α-calcium pentafluoroaluminate, O atom occupying a F lattice site, site 4e at 0 0.06 0.25 by r2SCAN with HSE06 band edges -> emission bandwidth at room temperature for electron capture by a center of charge 0 0.95 eV